Computed values

Fe₂Ni₃Pd (No. 123) | r2SCAN | atomic volume: 12 Å³/atom
Ta2V2CN3 (P3m1), (11-20) surface, 4.7 Å film | PET-OMat-S (machine-learned potential) | surface formation energy: 1.3 J m⁻²
AgGaGeS₄ (No. 82), Si on the Ga site (Si(Ga)) | HSE06 | (1+/1−) charge transition level above the VBM: 2.33 eV | (1+/1−) charge transition level below the CBM: 0.74 eV
LiScO2 (I41/amd), electrons | r2SCAN + SOC | largest ratio of power factor to scattering time at 300 K: 7.1 ×10¹⁰ W/(m K² s) | largest ratio of power factor to scattering time at 600 K: 24 ×10¹⁰ W/(m K² s) | largest ratio of power factor to scattering time at 900 K: 47 ×10¹⁰ W/(m K² s)
Mo0.75W0.25Se2 on PtSe2 | r2SCAN+rVV10 | interlayer binding energy: 15.89 meV Å⁻² | interlayer distance: 3.495 angstrom | interfacial dipole: -0.047 eV
Ta₆FeAl₂ (No. 189) | MACE-MPA-0 (machine-learned potential) (remark: without LO-TO splitting) | top zone-centre optical mode: 268 cm^-1
CaMg2Pt (Pnma) | r2SCAN (remark: metallic, and in good metals electrons carry most of the heat) | Pugh's ductility index (B/G): 2.35 | speed of sound (longitudinal): 4.23 km/s | shear wave velocity: 2.20 km/s | Debye-averaged speed of sound: 2.47 km/s | Debye characteristic temperature: 261 K | κ_min: 0.61 W/m·K
MgGe₂Te₃ (No. 71) | r2SCAN+rVV10 | elastic stiffness C11: 105 GPa | elastic stiffness C12: 9.3 GPa | elastic stiffness C13: 49.3 GPa | elastic stiffness C22: 141 GPa | elastic stiffness C23: 10.6 GPa | elastic stiffness C33: 100 GPa